First-principles data

crystal & space group & theory & result \\
\hline
ZnMg$_4$O$_5$ & C2/m, no. 12 & DFT-r2SCAN & volume of the conventional unit cell (20 atoms) 186.6 Å³ \\
Cs$_2$TeI$_2$Cl$_4$ & P-1, no. 2 & r2SCAN+rVV10 & volume of the conventional unit cell (Z = 1) 327.8 Å³ \\
ZrNbPd12Sb2 & I4/mmm & DFT-PBEsol & volume of the conventional unit cell 499.3 Å³; number of atoms in the cell 32 \\
zincblende SnGe & - & GFN1-xTB (tight binding) & volume of the conventional unit cell (8 atoms) 226.1 Å³ \\
Al$_4$Cu$_2$Fe & I4/mmm, no. 139 & DFT-r2SCAN & volume of the conventional unit cell 192.0 Å³; number of atoms in the cell 14 \\
Mg$_3$Hg$_2$S$_4$Se & I-4m2, no. 119 & PET-MAD-S 1.6 (machine-learned potential) & volume of the conventional unit cell (20 atoms) 494.7 Å³ \\
Ru2Ge & P-62m & MACE-MPA-0 (machine-learned potential) & volume of the conventional unit cell (9 atoms) 131.8 Å³; volume per atom 14.65 Å³ \\
ZnSr$_2$PAs & P2$_1$/m, no. 11 & DFT-PBEsol & volume of the conventional unit cell 268.6 Å³; number of atoms in the cell 10 \\
Ti3W2Al & P4/mmm & WC & volume of the conventional unit cell 95.07 Å³; number of formula units Z 1; volume per atom 15.85 Å³ \\
Cd$_3$Ti$_9$CN$_2$ & P-3m1, no. 164 & DFT-PBEsol & volume of the conventional unit cell (15 atoms) 215.0 Å³; volume per atom 14.33 Å³ \\
Ca2H3Br & P-3m1 & DFT-PBEsol & volume of the conventional unit cell (Z = 1) 86.58 Å³ \\
Cu$_{19}$O$_{10}$ & P2/m, no. 10 & r2SCAN+U+rVV10 & volume of the conventional unit cell 364.2 Å³; number of atoms in the cell 29; volume per atom 12.56 Å³ \\
Zn$_3$Ni$_6$VTa$_2$ & Cmmm, no. 65 & DFT-r2SCAN & volume of the conventional unit cell (Z = 2) 297.8 Å³ \\
MoZrS$_2$Te$_2$ & P-6m2, no. 187 & r2SCAN+rVV10 & volume of the conventional unit cell 135.8 Å³; number of atoms in the cell 6; volume per atom 22.63 Å³ \\
Ni$_4$Pt$_3$Co & Imm2, no. 44 & EAM (force field) & volume of the conventional unit cell 193.5 Å³; number of atoms in the cell 16 \\
8H-TaCrBa$_2$O$_6$ & - & r2SCAN+U & volume of the conventional unit cell (Z = 4) 539.6 Å³ \\